{"formula": "AgKO₂", "sg": "Pmmm", "xc": "r2SCAN meta-GGA", "unit cell volume [Å³]": 62.67, "number of atoms in the cell": 4}
{"formula": "FeMn₆NbAs₂", "sg": "P4mm", "xc": "r2SCAN meta-GGA", "unit cell volume [Å³]": 145.2, "number of atoms in the cell": 10}
{"formula": "Au₂Y₃Ge₄", "sg": "C2/m", "xc": "PET-MAD-S 1.6 (machine-learned potential)", "unit cell volume (Z = 2) [Å³]": 382.6}
{"formula": "C40 tungsten silicide", "xc": "PET-OMat-S (machine-learned potential)", "unit cell volume (9 atoms) [Å³]": 122.6}
{"formula": "fluorite-type SrCl2", "sg": "Fm-3m", "xc": "vdW-DF3-opt2", "unit cell volume (12 atoms) [Å³]": 333.4}
{"formula": "AgScO2", "sg": "P63/mmc", "xc": "r2SCAN meta-GGA", "unit cell volume [Å³]": 110.2, "number of atoms in the cell": 8}
{"formula": "ScLaAgCu", "sg": "F-43m", "xc": "DFT-LDA", "unit cell volume (Z = 4) [Å³]": 335.0}
{"formula": "CuCaOF", "sg": "P4/nmm", "xc": "r2SCAN meta-GGA", "unit cell volume [Å³]": 95.60, "number of formula units Z": 2}
{"formula": "TlSeH", "sg": "Pbcm", "xc": "r2SCAN meta-GGA", "unit cell volume (Z = 4) [Å³]": 298.1}
{"formula": "CsPO₂S", "sg": "P1̄", "xc": "r²SCAN0", "unit cell volume [Å³]": 470.6, "number of atoms in the cell": 20}
{"formula": "Eu4Sb2O", "sg": "I4/mmm", "xc": "MACE-MPA-0 (machine-learned potential)", "unit cell volume [Å³]": 405.4, "number of formula units Z": 2}
{"formula": "Tl3SeF", "sg": "P21/m", "xc": "r2SCAN meta-GGA", "unit cell volume (10 atoms) [Å³]": 290.0}